First-principles data

At the r2SCAN level, Sc6GeSb2Se3 (C2/m, monoclinic) shows a permittivity at 633 nm (ε1) of 6.5 and a permittivity at 633 nm (ε2) of 11.
At the r2SCAN level, Mg2IrAu (P4/mmm, tetragonal) shows a permittivity at 633 nm (ε1) of -18 and a permittivity at 633 nm (ε2) of 21.
According to r2SCAN, Au2PdGa (Fmmm, orthorhombic) has a permittivity at 633 nm (ε1) of -11 and a permittivity at 633 nm (ε2) of 18.
According to r2SCAN, HfZrPd4Ga2 (P-6m2, hexagonal) has a permittivity at 633 nm (ε1) of 7.2 and a permittivity at 633 nm (ε2) of 6.6.